DFT results

Formula  Space group  Method  Cell volume per atom [Å^3/atom]
Sc₄W₂Sn₃C₃  C2/c  r²SCAN  16.4